Calculated properties

| Formula | Symmetry | Functional | Remark | Result |
|---|---|---|---|---|
| PbSn5S6 | C2/m | DFT (r2SCAN) | - | volume of the unit cell 596.1 Å³; number of formula units Z 2 |
| V-phase Ti4Ni4Si7 | - | DFT (r2SCAN) | - | volume of the unit cell 767.4 Å³; number of formula units Z 4 |
| SnGeSi2O8 | R3m | DFT (PBE) | - | volume of the unit cell (hexagonal axes, 36 atoms) 753.0 Å³ |
| CuGeC | P3 | DFT (r2SCAN) | - | volume of the unit cell 1136 Å³; number of formula units Z 24; volume per atom 15.78 Å³ |
| Sr2HfPbO6 | C2/m | MACE-MPA-0 (machine-learned potential) | - | volume of the unit cell (Z = 2) 290.7 Å³ |
| LN-type ZnSnO3 | - | WC | - | volume of the unit cell (hexagonal axes, 30 atoms) 344.3 Å³; volume per atom 11.48 Å³ |
| Mg4Pt2PdCu | R-3m | r²SCAN+rVV10+SOC | - | volume of the unit cell (hexagonal axes, Z = 3) 366.0 Å³ |
| Ba2LaRuO6 | R-3 | hybrid DFT (HSE06) | not the ground state | volume of the unit cell (hexagonal axes, 30 atoms) 465.7 Å³ |
| TaGe2 | I4/mmm | DFT (LDA) | - | volume of the unit cell (Z = 2) 93.21 Å³ |
| AlGa3O6 | Cm | GFN1-xTB (tight binding) | - | volume of the unit cell 221.1 Å³; number of atoms in the cell 20; volume per atom 11.06 Å³ |
| Zr7B3 | P6_3mc | DFT (r2SCAN) | - | volume of the unit cell 354.2 Å³; number of atoms in the cell 20; volume per atom 17.71 Å³ |
| Ba3(SH)4S | P-3m1 | r²SCAN+rVV10 | - | volume of the unit cell 315.2 Å³; number of formula units Z 1 |
| Sn4CGe3 | P3m1 | hybrid DFT (HSE06) | - | volume of the unit cell 202.5 Å³; number of formula units Z 1 |
| W4S7Se | Cm | optPBE-vdW | - | volume of the unit cell 462.6 Å³; number of formula units Z 2 |
| Ta2V2NbCr7Mo4 | I-42m | DFT (PBEsol) | - | volume of the unit cell (Z = 2) 437.4 Å³ |
| Rb2TeS2 | Imm2 | r²SCAN+rVV10 | - | volume of the unit cell (10 atoms) 313.8 Å³ |
| L10 FeCo | P4/mmm | rVV10 | - | volume of the unit cell 23.26 Å³; number of atoms in the cell 2 |
| Sr4Ca5 | P-3m1 | r²SCAN+rVV10 | - | volume of the unit cell 434.9 Å³; number of atoms in the cell 9; volume per atom 48.32 Å³ |
| ZrTe | F-43m | revTPSS | - | volume of the unit cell (8 atoms) 270.1 Å³ |
| LaAlBi2 | P6/mmm | DFT (r2SCAN) | - | volume of the unit cell 720.6 Å³; number of atoms in the cell 24 |
| AgGaSSe | I2_12_12_1 | OFR2 | - | volume of the unit cell (16 atoms) 360.9 Å³ |
| W3VC4 | Cmm2 | revTPSS | - | volume of the unit cell 160.5 Å³; number of formula units Z 2 |
| TaMoO4 | P-1 | r²SCANh | - | volume of the unit cell 138.1 Å³; number of atoms in the cell 12; volume per atom 11.51 Å³ |
| CsLaHf2O6 | Pmc21 | DFT (r2SCAN) | - | volume of the unit cell 286.2 Å³; number of formula units Z 2; volume per atom 14.31 Å³ |